{"formula": "LiH3NBr", "sg": "P21, #4", "xc": "PBEsol", "lattice parameter a [Å]": 4.058, "b [Å]": 5.737, "cell parameter along the c axis [Å]": 6.960, "crystal density [g/cm³]": 2.204, "avg. NN distance r_NN [Å]": 1.446, "conventional unit-cell parameter β [°]": 105.0}
{"formula": "BaFeO2H", "sg": "P4/mmm, #123", "case": "parallel magnetic moments", "xc": "PBEsol", "lattice parameter a [Å]": 3.885, "cell parameter along the c axis [Å]": 3.816, "crystal density [g/cm³]": 6.522, "avg. NN distance r_NN [Å]": 2.085}